First-principles data

With r2SCAN+rVV10, we obtain for Rb2LaCeSe4 (P2/m) an energy above the convex hull of 0.0 meV per atom, a cohesive energy (E_coh) of 4.68 eV/atom and a ρ of 4.78 g/cm3.
With r²SCAN, we obtain for TaBiSrO6 (No. 163) a number of electrons in occupied 6s states per Bi atom of 1.0, a Bi 6s-band center vs. VBM (occupied states) of -8.19 eV, a number of electrons in occupied 6p states per Bi atom of 1.0, a Bi 6p-band center vs. VBM (occupied states) of -3.69 eV, a number of electrons in occupied 5d states per Ta atom of 2.3 and a Ta 5d-band center vs. VBM (occupied states) of -3.02 eV.
With r2SCAN with HSE06 band edges, we obtain for a fluorine atom occupying an oxygen lattice site in Sr6YAlB6O18 (No. 148) (Wyckoff position 18f (0.01, 0.26, 0.2)) (remark: further charges may be stable) a ZPL (h⁺ capture at q = -1) of 5.13 eV, a structural relaxation energy after a defect of charge -1 captures a hole of 2.65 eV, a mean energy of the phonons coupled to hole capture by a centre of charge -1 of 77 meV, a Huang–Rhys factor (lower bound) for hole capture in the -1 charge state of 34.4, a classical activation barrier to radiationless hole capture at a centre of charge -1 of 0.58 eV and a peak emission energy E_em for hole capture at charge -1 (if radiative) of 2.47 eV.
Calculations on PdHf4C3 (No. 194) with r²SCAN yield a formation energy of -0.97 eV/atom.
With r2SCAN+rVV10 shifted to the HSE06 gap, we obtain for C12H10N2O3 (P-1) a photon energy at which the direct absorption coefficient reaches 1 μm⁻¹ of 3.09 eV, a calculated absorption onset energy minus bandgap of 0.13 eV, a photon energy at which the direct absorption coefficient reaches 10 μm⁻¹ of 3.97 eV, a direct optical absorption coefficient α at λ = 589 nm of 0.00 per μm and an ideal solar cell efficiency for a 0.5 μm thick absorber with direct absorption only of 3.0 %.
Calculations on TiInBa2Se5 (No. 36) with r2SCAN+rVV10 yield a magnetization M of 0.00 μB/atom.
Calculations on UBi3Rb3Te8 (No. 166) with r2SCAN+rVV10 yield an electron mass m* in the basal (ab) plane of 5.7 m₀ and a m_e*[001] of 3.7 m₀.
With r²SCAN, we obtain for InZn2Au2Ba (No. 164) a Zn quadrupolar coupling constant C_Q (absolute value) of 17.3 MHz, a position of the highest-frequency peak in the zinc NQR spectrum of 5.19 MHz, an EFG tensor eigenvalue V_zz for In of 4.28 ×10²¹ V/m², an indium electric field gradient (EFG) asymmetry parameter of 0.00, an In quadrupolar coupling constant C_Q (absolute value) of 80.0 MHz and a position of the highest-frequency peak in the indium NQR spectrum of 13.3 MHz.
Calculations on Ru3Nb (No. 139) with r²SCAN yield an orbital-resolved DOS at E_F for Nb 4d (eV⁻¹ per Nb atom) of 0.65 and an orbital-resolved DOS at E_F for Ru 4d (eV⁻¹ per Ru atom) of 0.92.
With r²SCAN, we obtain for NbMnP (P-62m) a mean atoms-in-molecules (AIM) basin volume for Nb of 13.5 Å^3, a mean atoms-in-molecules (AIM) basin volume for Mn of 10.8 Å^3 and a mean atoms-in-molecules (AIM) basin volume for P of 16.5 Å^3.
With r2SCAN with HSE06 band edges, we obtain for crystalline WN on amorphous HfSiO4 with 4.5 O/nm² between them (remark: a learned potential made the glass; doubtful) a p-type SBH of 3.849 eV.
With r²SCAN, we obtain for η-Ti3N2 (No. 166) a reflectivity at 450 nm of 51 %, a reflectivity at 550 nm of 58 %, a reflectivity at 633 nm of 58 % and a reflectivity at 650 nm of 57 %.
Calculations on Zr3RhAl3Ge2 (P-62m) with r²SCAN yield a CIELAB lightness L* of 76, a CIELAB a* of 3, a CIELAB b* of 2 and a chroma (C*_ab) of 4.
With r²SCAN, we obtain for CuRh5Sc4 (No. 123) an EFG tensor eigenvalue V_zz for Cu of 3.67 ×10²¹ V/m², a copper electric field gradient (EFG) asymmetry parameter of 0.00, a Cu quadrupolar coupling constant C_Q (absolute value) of 19.5 MHz and a position of the highest-frequency peak in the copper NQR spectrum of 9.77 MHz.
In the lab, Co on Ge shows a Schottky barrier for electrons of 0.5 eV (300 K, n-type). Calculations on Ge(100) with a Co overlayer with r2SCAN with HSE06 band edges yield an n-type SBH of 0.526 eV and a p-type SBH of 0.127 eV.
With r2SCAN+U, we obtain for Fe5Mn2Si8O24 (No. 58) a Si–O nearest-neighbor distance of 1.61 angstrom, a Fe–O nearest-neighbor distance of 1.94 angstrom and a Mn–O nearest-neighbor distance of 2.07 angstrom.
Calculations on a slab model of the (010) surface of AlNiPt2Co2 (approximately 7 Å thick, indexed in the ordered unit cell, with Fe on the outermost Al sites) with GGA-PBEsol yield a magnetization M of 1.00 μB/atom.
Calculations on CrCo4Ga3 (P4/mmm) with r²SCAN yield a calculated E_gap of 0.00 eV.
Calculations on Rb3MgHg2Cl9 (P-3m1) with r2SCAN+rVV10 yield a number of electrons in occupied 4p states per Rb atom of 6.0, a Rb 4p-band center vs. VBM (occupied states) of -9.12 eV, a number of electrons in occupied 5d states per Hg atom of 10, a Hg 5d-band center vs. VBM (occupied states) of -5.49 eV, a number of electrons in occupied 3p states per Cl atom of 5.7 and a Cl 3p-band center vs. VBM (occupied states) of -1.66 eV.
With r2SCAN with HSE06 band edges, we obtain for Ti on Al's site in Al2O3 (Pbcn) an ε(1+/0) − E_v of 4.18 eV, a donor ionization energy (1+/0) of 3.31 eV, an acceptor ionization energy (0/1-) of 6.26 eV and an E_c − ε(0/1-) of 1.23 eV.
With r²SCAN, we obtain for CuBSeS (No. 9) a DOS effective mass m_d* of the conduction band of 0.46 m₀, a N_c at 300 K of 7.8e+18 per cm³, a splitting between the lowest and second-lowest conduction bands of 1.11 eV, a m_h of 0.49 m₀, a hole DOS effective mass of 0.66 m₀ and a valence-band effective DOS at 300 K of 1.3e+19 per cm³.
With r²SCAN, we obtain for a cobalt atom occupying a copper lattice site in NiCu2AsS4 (No. 121) (1-in-8 replacement) a unit cell dimension a of 5.234 angstrom, a lattice constant c of 10.36 angstrom, an avg. dopant–NN distance (4 neighbors) of 2.124 angstrom and a change in average atomic volume of -0.298 %.
Calculations on Na3La2HoSe6 (C2/m) with r2SCAN+rVV10 yield an EFG tensor eigenvalue V_zz for La of 3.64 ×10²¹ V/m², a lanthanum electric field gradient (EFG) asymmetry parameter of 0.10, a La quadrupolar coupling constant C_Q (absolute value) of 18.1 MHz and a position of the highest-frequency peak in the lanthanum NQR spectrum of 3.88 MHz.
With r2SCAN+rVV10, we obtain for MnSbSe4 (No. 12) a mean vibrational wavenumber of the Mn sublattice of 212 cm-1, a mean vibrational wavenumber of the Sb sublattice of 126 cm-1 and a mean vibrational wavenumber of the Se sublattice of 134 cm-1.
With r²SCAN, we obtain for Nb4Ti (No. 87) (under 1.5 GPa pressure) a density of states N(E) averaged over approximately E_F ± 0.2 eV of 1.477 states/eV per atom.
With PET-OMat-S (machine-learned potential), we obtain for WB2(11-20) surface (No. 166) (4.5 Å slab) an E_surf of 2.99 J/m².
With r²SCAN, we obtain for YAsS (Pnma) (remark: may be too low, without LO-TO splitting) a phonon cutoff frequency of 303 cm-1.
Calculations on Fe7Pt (P4/mmm) with r²SCAN yield a volume per atom of 12.3 Å³ per atom.
Calculations on ZrPtBa2O6 (No. 225) (temp. 300 K) with r²SCAN yield a cubic-to-harmonic force ratio in percent at classical thermal displacements of 14, a percent 4-phonon contribution to τ⁻¹ of heat-carrying phonons of 5 and a coherences' conductivity κ_C as a percentage of total lattice thermal conductivity of 3.
Calculations on pyrite-type ZnSe2 with GW (G₀W₀@r2SCAN) yield a calculated E_gap of 1.73 eV.
Calculations on Bi2PS (No. 166) with HSE (remark: without LO-TO splitting) yield an ω_max(Γ) of 217 cm-1.
With HSE06 with spin–orbit coupling, we obtain for hole carriers in ScLaO3 (No. 167) a thermoelectric power at 600 K and a carrier density of 1e+18 cm⁻³ of 678 μV K⁻¹, a thermoelectric power at 600 K and a carrier density of 1e+19 cm⁻³ of 481 μV K⁻¹, a thermoelectric power at 600 K and a carrier density of 1e+20 cm⁻³ of 301 μV K⁻¹ and a thermoelectric power at 600 K and a carrier density of 1e+21 cm⁻³ of 192 μV K⁻¹.